We ran r²SCAN on ZnNiCe [No. 189] and found that its largest atomic magnetic moment is 0.37 μB, its saturation magnetisation μ_0M_s is 0.09 T, its spin polarization ratio at the Fermi energy (absolute value) is 20 % and its lowest energy among non-FM spin configurations, referenced to FM is 4 meV per magnetic atom.
When CoNi₂K₂F₉ [No. 156] is calculated with r2SCAN+U, the largest atomic magnetic moment is 3.10 μB, the saturation magnetisation μ_0M_s is 0.00 T and the lowest energy among non-FM spin configurations, referenced to FM is -113 meV per magnetic atom.
When HgOs [No. 123] is calculated with r²SCAN, the largest atomic magnetic moment is 1.60 μB, the saturation magnetisation μ_0M_s is 0.58 T, the spin polarization ratio at the Fermi energy (absolute value) is 30 % and the lowest energy among non-FM spin configurations, referenced to FM is 43 meV per magnetic atom.
When CuRhNi₄Mn₂ [No. 139] is calculated with GGA-PBE, the largest atomic magnetic moment is 3.22 μB, the saturation magnetisation μ_0M_s is 0.98 T, the spin polarization ratio at the Fermi energy (absolute value) is 22 % and the lowest energy among non-FM spin configurations, referenced to FM is 92 meV per magnetic atom.
We ran r²SCAN on ZnFe₃C [No. 166] and found that its largest atomic magnetic moment is 2.42 μB, its saturation magnetisation μ_0M_s is 0.00 T, its spin polarization ratio at the Fermi energy (absolute value) is 0.0 % and its lowest energy among non-FM spin configurations, referenced to FM is -96.4 meV per magnetic atom.
We ran r2SCAN+U on Ni₂NaRbF₆ [No. 99] and found that its largest atomic magnetic moment is 1.73 μB, its saturation magnetisation μ_0M_s is 0.00 T and its lowest energy among non-FM spin configurations, referenced to FM is -69.7 meV per magnetic atom.
When Au₃MnSc₂ [No. 12] is calculated with r²SCAN, the largest atomic magnetic moment is 4.19 μB, the saturation magnetisation μ_0M_s is 0.00 T, the spin polarization ratio at the Fermi energy (absolute value) is 0.0 % and the lowest energy among non-FM spin configurations, referenced to FM is -9.8 meV per magnetic atom.
We ran r²SCAN on Ca2Co3Fe2O10 [P1] and found that its largest atomic magnetic moment is 3.77 μB, its saturation magnetisation μ_0M_s is 0.00 T and its lowest energy among non-FM spin configurations, referenced to FM is -5 meV per magnetic atom.
We ran r²SCAN on AlRuFeTi [No. 129] and found that its largest atomic magnetic moment is 2.30 μB, its saturation magnetisation μ_0M_s is 0.00 T, its spin polarization ratio at the Fermi energy (absolute value) is 0.0 % and its lowest energy among non-FM spin configurations, referenced to FM is -14 meV per magnetic atom.
We ran r2SCAN+U on MoRh₂O₆ [No. 136] and found that its largest atomic magnetic moment is 0.69 μB, its saturation magnetisation μ_0M_s is 0.00 T and its spin polarization ratio at the Fermi energy (absolute value) is 67 %.
We ran r²SCAN on TiCaNaF₆ [No. 163] (remark: the magnetic order is undecided) and found that its largest atomic magnetic moment is 0.71 μB, its saturation magnetisation μ_0M_s is 0.09 T and its lowest energy among non-FM spin configurations, referenced to FM is 0.0 meV per magnetic atom.
We ran GGA-PBE on Heusler Pd2MnGe [Fm-3m] and found that its largest atomic magnetic moment is 3.86 μB, its saturation magnetisation μ_0M_s is 0.81 T, its spin polarization ratio at the Fermi energy (absolute value) is 1 % and its lowest energy among non-FM spin configurations, referenced to FM is 13 meV per magnetic atom. Experiment gives Pd2MnGe (Fm-3m) a saturation moment per atom of 0.8 μB.
We ran r2SCAN+U on Fe₃O₅ [No. 15] and found that its largest atomic magnetic moment is 3.88 μB, its saturation magnetisation μ_0M_s is 0.57 T, its spin polarization ratio at the Fermi energy (absolute value) is 100 % and its lowest energy among non-FM spin configurations, referenced to FM is -143 meV per magnetic atom.
When Ni3Fe2TiO8 [R-3m] is calculated with r²SCAN, the largest atomic magnetic moment is 3.56 μB, the saturation magnetisation μ_0M_s is 0.33 T and the lowest energy among non-FM spin configurations, referenced to FM is -183 meV per magnetic atom. Experiment gives Ni1.5FeTi0.5O4 (alloy, spinel, Fd-3m) a saturation moment per atom of 0.207 μB (from measurements above 20 K).
When LiNiO2 [Pmmn] is calculated with r2SCAN+U, the largest atomic magnetic moment is 0.91 μB, the saturation magnetisation μ_0M_s is 0.00 T and the lowest energy among non-FM spin configurations, referenced to FM is -82 meV per magnetic atom.
We ran r2SCAN+rVV10 on V₂F₅ [No. 15] and found that its largest atomic magnetic moment is 2.08 μB, its saturation magnetisation μ_0M_s is 0.68 T and its lowest energy among non-FM spin configurations, referenced to FM is 4 meV per magnetic atom.